We ran r²SCAN on La3Ir4Sn4 (I-43m) and found that its plasma frequency is 0.88 eV, its rms Fermi velocity is 2.36 ×10⁵ m/s, its resistivity times mean free path is 160 ×10⁻¹⁶ Ω m² and its spin polarisation of current is 95 %.

We ran r²SCAN+rVV10 on the ReB2 (10−10) (rhenium diboride type)/Ti (0001) interface (remark: this method failed its lab check) and found that its work of separation is 6.44 J/m², its work of adhesion (at most twice the metal's surface energy) is 4.81 J/m² and its contact angle is 0 degrees.

We ran r²SCAN+SOC on famatinite Cu3SbS4 (remark: The undoped crystal's own electrons and holes change the coefficient by 10 μV/K or more up to 10²¹ per cm³ at 300 K, up to 10²¹ at 600 K and up to 10²¹ at 900 K, and the second set's often at heavier doping and lower temperature too. Those values hang on the overlap, and on giving electrons and holes the same relaxation time. r2SCAN can close a real gap. HSE06 gives these bands a gap of 0.43 eV) and found that its undoped Seebeck coefficient (300 K) is 32 μV/K, its undoped Seebeck coefficient (600 K) is 41 μV/K and its undoped Seebeck coefficient (900 K) is 48 μV/K.

We ran r²SCAN on La4CuO7 (C2/m) (300 K) and found that its lattice thermal conductivity (a) is 4.3 W/(m K), its lattice thermal conductivity (b) is 4.5 W/(m K) and its lattice thermal conductivity (c) is 3.5 W/(m K).

We ran r²SCAN+rVV10 on YPSe2S2 (P-1) and found that its bulk over shear modulus is 1.75, its longitudinal sound speed is 3.20 km/s, its transverse sound speed is 1.82 km/s, its mean sound speed is 2.02 km/s, its Debye temperature is 205 K and its minimum lattice thermal conductivity is 0.44 W/(m K).

When dibarium ferrite (Ba2Fe2O5) (P4/mmm) is calculated with r²SCAN+U, the formation energy is -2.32 eV/atom.

We ran r²SCAN+rVV10 on the Cs2Cu2In2Te5 (001) surface (I-4) and found that its surface ionization energy is 2.45 eV.

When nitrogen at the sulfur position (N_S) in platinum(IV) sulfide (PtS2) (R-3m) is calculated with r²SCAN+rVV10 with HSE06 band edges, the transition level above valence band (0/-1) is 1.38 eV and the transition level below conduction band (0/-1) is 0.38 eV.

We ran PET-OMat-S (machine-learned potential) on ScZnAlO4 (R3m) and found that its elastic constant C44 is 60.51 GPa, its Poisson's ratio (Hill average) is 0.323, its longitudinal speed of sound in a polycrystal is 7.816 km/s, its transverse speed of sound in a polycrystal is 3.995 km/s and its elastic Debye temperature is 596.7 K.

In experiments on Cr2O3 (R-3c), the density is 5.2 g/cm³ (theoretical full density). We ran r²SCAN+U on Cr2O3 (R-3c) and found that its density is 5.20 g/cm³ and its energy above competing phases is -156 meV/atom.

When zircon-type EuCrO4 is calculated with r²SCAN, the log moment slope with log volume is -0.01 and the hydrostatic bulk modulus is 89.4 GPa.

As measured, Cr2B (phase not stated) has a work function of 2.46 eV (thermionic emission). We ran r²SCAN on the (332) surface of Cr2B (I4/mcm) (no spin) and found that its work function is 4.70 eV.

When monoclinic MgB12C2 (600 K) is calculated with r²SCAN, the lattice thermal conductivity is 20 W/(m K), the isotopically pure lattice thermal conductivity is 21 W/(m K), the lattice thermal conductivity in 100 nm grains is 14 W/(m K), the lattice thermal diffusivity is 4.5 mm²/s, the isochoric heat capacity is 4.37 MJ/(m³ K) and the heat capacity weighted anharmonic linewidth percent of frequency is 0.69.

We ran r²SCAN on Mg3VIr4 (P4/mmm) and found that its states at the Fermi level is 0.54 per eV per atom.

When La12Fe6Sn (Im-3) (double counting: fixed, bands: pbesol, kelvin: 600) is calculated with PBEsol+DMFT at 600 K with a fixed double counting, paramagnetic, the paramagnet's gap by DMFT is 0.0 eV, the mass enhancement by DMFT is 2.29, the electronic heat capacity coefficient γ by DMFT, per formula unit is 260.7 mJ/(mol K²), the paramagnet's largest lasting local moment along one axis by DMFT is 1.25 μB and the largest instantaneous local moment along one axis by DMFT is 2.12 μB.

We ran HSE06 on CaNiP2O7 (P-1) and found that its calculated band gap is 5.70 eV.

When Pm-3m TbHg(110) on F-43m AlSb(110) is calculated with r²SCAN+rVV10 (remark: this method failed a lab check: work of separation), the work of separation is 1.48 J/m².

We ran WC on AlBN2 (P-4m2) and found that its calculated smallest direct gap is 2.975 eV.

When YAu11In (C2/m) is calculated with r²SCAN, the field gradient Vzz (Y) is 1.30 ×10²¹ V/m², the field gradient Vzz (In) is -7.73 ×10²¹ V/m², the field gradient's asymmetry (In) is 0.13, the quadrupole coupling size (In) is 144 MHz and the highest NQR line (In) is 24.0 MHz.

When CdBiAs (P3m1) is calculated with r²SCAN+rVV10, the density is 8.48 g/cm³, the energy above competing phases is 148 meV/atom, the cohesive energy is 2.26 eV/atom and the states at Fermi level is 0.39 per eV per atom.

We ran PBEsol on neutral palladium on the manganese site (Pd_Mn) in MnPd2Ga (I4/mmm) (calculated in a cell of 32 atoms) and found that its density of states within about 0.4 eV of the Fermi level is 0.418 states/eV per atom, its spin polarisation near the Fermi level is -25.26 %, its net spin moment of the cell is 28.68 μB and its largest spin moment on one atom is 3.751 μB.

We ran r²SCAN+SOC on electrons as charge carriers in K2PdH4 (I4/mmm) and found that its Seebeck coefficient at 900 K (doping 1e+18 per cm³) is -688 μV/K, its Seebeck coefficient at 900 K (doping 1e+19 per cm³) is -490 μV/K, its Seebeck coefficient at 900 K (doping 1e+20 per cm³) is -298 μV/K and its Seebeck coefficient at 900 K (doping 1e+21 per cm³) is -130 μV/K.

When Pu2RuPt3Si4 (P-4m2) is calculated with r²SCAN, the states at the Fermi level is 0.58 per eV per atom.

We ran HSE06 on Zn4SeTe2S (Cm) and found that its shortest distance from Zn to its first shell of neighbours is 2.363 Å and its longest distance from Zn to its first shell of neighbours is 2.661 Å.